AlBN2 (P3m1, No. 156) by PET-MAD-S 1.6 (machine-learned potential) -> unit-cell volume 32.82 Å³, number of atoms in the cell 4
Ti4TaWRe2Cd2 (P4mm, No. 99) by r2SCAN+rVV10 -> cell volume V (10 atoms) 166.8 Å³, volume per atom 16.68 Å³